Simulation summary

Tl3USb2Se6 [C2/m] by r2SCAN+rVV10 -> magnetization M 0.00 μB/atom
a-ZrBeTiCuNi (atomic ratio Zr:Be:Ti:Cu:Ni = 41:23:14:12:10) by DFT-r2SCAN (remark: a learned potential made the glass; this method failed its lab check) -> thermal conductivity κ at 100 K 1.82 W m⁻¹ K⁻¹, thermal conductivity κ at 150 K 2.56 W m⁻¹ K⁻¹, thermal conductivity κ at 200 K 3.26 W m⁻¹ K⁻¹, thermal conductivity κ at 250 K 3.96 W m⁻¹ K⁻¹, thermal conductivity κ at 400 K 6.06 W m⁻¹ K⁻¹, thermal conductivity κ at 500 K 7.49 W m⁻¹ K⁻¹
LiMn(SO4)(OH) [P21/c] by r2SCAN+U -> magnetization M 0.00 μB/atom
Ca (110) (Fm-3m)/MgSc2S4 (110) (Fd-3m) by r2SCAN+rVV10 -> minimum atom–atom distance between film and substrate 2.69 Å, interface dipole -1.28 eV